DFT results

r²SCAN+D4 run on CdSeO3·H2O (Ama2) finished: unit cell volume (32 atoms) = 393.0 Å³
r²SCAN+rVV10 run on Na3ZnSb3 (C2/m) finished: unit cell volume (28 atoms) = 751.8 Å³